Computed values

- Pt3IrSi4 (space group Cm): PBEsol cell volume V 468.7 Å³, number of atoms in the cell 32, volume per atom 14.65 Å³
- alpha-Li2O: HSE06 unit-cell volume (12 atoms) 95.28 Å³, volume per atom 7.940 Å³
- LiK3 (space group Fm-3m): PET-OMAD-S (machine-learned potential) unit cell volume 898.5 Å³, number of formula units Z 4
- SrN3Cl (space group P2_1/m): r2SCAN cell volume 169.9 Å³, number of formula units Z 2
- Cd4MgS3Se2 (space group R3m): r2SCAN unit-cell volume (hexagonal axes) 787.7 Å³, number of atoms in the cell 30, volume per atom 26.26 Å³
- HgPdZr4 (space group P4/mmm): PBEsol conventional cell volume (Z = 1) 123.3 Å³
- GaIn3Ir4B2 (space group Cm): r2SCAN unit-cell volume 309.8 Å³, number of formula units Z 2
- Pd5Pt2 (space group C2/m): EAM (force field) unit cell volume (Z = 2) 204.9 Å³, volume per atom 14.64 Å³
- TiGeN2O (space group Cc): HSE06 cell volume V (Z = 4) 306.5 Å³
- Fe3Pt3Cu2 (space group Immm): r2SCAN conventional cell volume 213.6 Å³, number of formula units Z 2
- SnCuZr2 (space group P4/mmm): PBEsol unit cell volume (4 atoms) 76.13 Å³
- Nb4TaBa2O9 (space group P4/mmm): r2SCAN cell volume (16 atoms) 213.9 Å³
- Au3Ho3Sb4 (space group I-43d): r2SCAN unit cell volume 956.8 Å³, number of atoms in the cell 40
- Ti5LuHfSc (space group Amm2): PBEsol volume of the conventional unit cell (16 atoms) 306.4 Å³, volume per atom 19.15 Å³
- In4GaBAs6 (space group Cm): r²SCAN+D3(BJ) unit cell volume (24 atoms) 585.6 Å³
- Sn3Sc3Sr2BaH3 (space group R32): r2SCAN unit-cell volume (hexagonal axes, Z = 3) 874.8 Å³